First-principles data

AgAlSnSe4 (I-4, No. 82)
functional: PBEsol+D3
calculated bandgap: 1.13 eV
measured: AgAlSnSe4 (tetragonal): band gap = 1.85 eV